Simulation summary

tetragonal Mg2BaSb2 (space group I4/mmm), element: Ba by PBEsol, harmonic => ω_upper/ω_lower for the first phonon band gap (PBEsol, 1 if none) 1.41, PBEsol zero-point energy 25.1 meV atom⁻¹, phonon entropy at 298 K calculated with the PBEsol functional 206.5 J/(mol K), PBEsol barium phonon band center 57 1/cm, PBEsol ⟨F⟩ of Ba 29 N/m, Ba RMS thermal displacement per Cartesian direction at 0 K from PBEsol 0.0489 Å
cubic Tc2TiSb (space group Fm-3m), element: Sb by PBEsol, harmonic => ω_upper/ω_lower for the first phonon band gap (PBEsol, 1 if none) 1, PBEsol zero-point energy 35.5 meV atom⁻¹, phonon entropy at 298 K calculated with the PBEsol functional 116.0 J/(mol K), harmonic lattice specific heat at 298 K computed with the PBEsol functional 92.4 J/(mol K), PBEsol antimony phonon band center 167 1/cm, Sb RMS thermal displacement per Cartesian direction at 298 K from PBEsol 0.058 Å
rhombohedral AcRa2SbO6 (space group R-3) by PBEsol, harmonic => ω_upper/ω_lower for the first phonon band gap (PBEsol, 1 if none) 1.19, PBEsol zero-point energy 47.7 meV atom⁻¹, phonon entropy at 298 K calculated with the PBEsol functional 298 J/(mol K)
tetragonal strontium trisulfide (SrS3) (space group P-421m) by PBEsol, harmonic => ω_upper/ω_lower for the first phonon band gap (PBEsol, 1 if none) 1.69, PBEsol zero-point energy 36.5 meV atom⁻¹, phonon entropy at 298 K calculated with the PBEsol functional 128.0 J/(mol K), harmonic lattice specific heat at 298 K computed with the PBEsol functional 90.8 J/(mol K)